Calculated properties

crystal; space group; case; method; result
rhombohedral AgNbO3; R3c; -; r²SCAN; magnetic moment 0.00 μB/atom
tetragonal Nb2W7In; P4/mmm; no spin; r²SCAN; bulk modulus B_0 228 GPa